LuSc5Se4O4 (space group P-1) by GGA-PBEsol -> unit-cell volume 232.1 Å³, number of atoms in the cell 14, volume per atom 16.58 Å³
In₂TaMoS₄ (space group P6̄m2) by rev-vdW-DF2 -> unit-cell volume (8 atoms) 164.2 Å³, volume per atom 20.52 Å³
Hf₂PtN (space group Cmcm) by r²SCAN -> unit-cell volume (Z = 4) 239.5 Å³
PbMg2ZnSeTe3 (space group Amm2) by HSE -> unit-cell volume 430.7 Å³, number of formula units Z 2
4H diamond (carbon) by SCC-DFTB (tight binding) -> unit-cell volume (8 atoms) 45.09 Å³
Sr2Mn3As2O2 (space group I-4m2) by MACE-MPA-0 (machine-learned potential) -> unit-cell volume 361.0 Å³, number of formula units Z 2
Pb₄Te₃S (space group Pm3̄m) by GGA-PBEsol -> unit-cell volume 254.2 Å³, number of formula units Z 1
Ga6Al2TeSe7 (space group P3m1) by PBE+D3(BJ) -> unit-cell volume (16 atoms) 403.7 Å³